Simulation summary

HfS10W4 (C2/m)
functional: r²SCAN+rVV10
volumetric mass density: 7.124 g/cc
mean nearest-neighbor separation: 2.430 angstrom
lattice parameter a: 20.90 angstrom
cell length b: 3.295 angstrom
cell length c: 8.476 angstrom
conventional-cell β: 99.57 deg

La3Mg2Pd4 (C2/m)
functional: r2SCAN
mean Bader charge on lanthanum atoms: 1.43 e
mean Bader charge on magnesium atoms: 1.37 e
mean Bader charge on palladium atoms: -1.76 e

CIr2Rh4Sc2 (I4/mmm), 193Ir Mössbauer spectroscopy
functional: r2SCAN
Ir isomer shift relative to Ir metal: 0.55 mm/s

AlBa2GaH2Sn2 (P3m1), 1 + 1 superlattice
functional: HSE03
calculated band gap: 0.9 eV

H2O12Si4Zn3 (P-1)
functional: r²SCAN+rVV10
exfoliation energy: 15.9 meV/Å²
exfoliation energy per atom: 18 meV per atom
ionisation energy of the monolayer: 7.54 eV
E_vac − E_CBM (monolayer): 2.95 eV
monolayer thickness between outermost atomic centers: 6.57 angstrom

amorphous Fe0.65Zr0.15B0.11C0.09
functional: r2SCAN
remark: a learned potential made the glass
isochoric specific heat capacity from harmonic phonons at 100 K: 0.224 kJ/(kg K)
isochoric specific heat capacity from harmonic phonons at 150 K: 0.310 kJ/(kg K)
isochoric specific heat capacity from harmonic phonons at 200 K: 0.362 kJ/(kg K)
isochoric specific heat capacity from harmonic phonons at 250 K: 0.395 kJ/(kg K)
isochoric specific heat capacity from harmonic phonons at room temperature: 0.416 kJ/(kg K)
isochoric specific heat capacity from harmonic phonons at 400 K: 0.441 kJ/(kg K)

Br6CsRe (C2/c)
functional: r²SCAN+rVV10
Re 5d partial density of states at the Fermi level per eV per Re atom: 1.62
Br 4p partial density of states at the Fermi level per eV per Br atom: 0.35

C14H16CuN4O5 (P-1)
functional: r²SCAN+rVV10
energy above hull (E_hull): 190 meV per atom
cohesive energy: 4.88 eV per atom
volumetric mass density: 1.63 g/cc

MnCuAu2 (Pmmn)
functional: r2SCAN
remark: metallic, and in good metals electrons carry most of the heat
Pugh ratio (K/G): 4.05
longitudinal speed of sound: 3.61 km/s
S-wave velocity VS: 1.56 km/s
average sound speed v_avg: 1.76 km/s
θ_Debye: 210 K
minimum lattice thermal conductivity: 0.60 W m-1 K-1

Au2Ba8Rh3 (C2/m)
functional: r2SCAN
number of electrons per f.u. not assigned to any atom: 0.08

Be3O12SSi3Zn4 (P-43n)
functional: r2SCAN
frequency of the highest polar LO mode: 1034 cm⁻¹

AgBiS3Sn (P21/m), electron carriers
functional: r²SCAN + SOC
remark: The undoped crystal's own electrons and holes change the coefficient by 10 μV/K or more up to 10¹⁸ per cm³ at 900 K, and the second set's often at heavier doping and lower temperature too. Those values hang on the gap, and on giving electrons and holes the same relaxation time. r2SCAN usually makes a gap too narrow. HSE06 gives these bands a gap of 1.23 eV
maximum S²σ/τ at room temperature for abs(S) ≥ 100 μV/K: 14 ×10¹⁰ W/(m K² s)

FeNi3 (I4/mmm), on the lattice of FePd3
functional: LDA
density of states within about 0.2 eV of the Fermi energy: 1.377 states/eV per atom
mean carrier speed at the Fermi energy: 1.966 10⁵ m/s
spin polarisation of the electronic states near the Fermi level: -71.80 %
max. atomic spin moment ms: 3.014 Bohr magnetons
experiment: unstrained FeNi3 (Cu3Au type, Pm-3m): ordered moment = 2.99 μB (for Fe, ordered state)

tellurium disulfide (C2)
functional: r²SCAN+rVV10
ΔHf: 0.1 eV per atom

Co6MnSc4Ti (P-3m1)
functional: r2SCAN
remark: doubtful
density of states within about 0.4 eV of the Fermi energy: 0.811 states/eV per atom
spin polarisation of the electronic states near the Fermi level: -30.29 %
max. atomic spin moment ms: 3.229 Bohr magnetons

N2Zr3 (R-3c)
functional: r2SCAN
bulk modulus K: 206 GPa